Computed values

scheelite-type BaWO4, under biaxial strain of +2% in the (001) plane; DFT-r2SCAN; strain normal to the (001) plane: -1.979 %
Ni8CuRhAl10 (I4/mmm), +1.5% biaxial strain in the (001) plane; DFT-r2SCAN; strain normal to the (001) plane: -1.904 %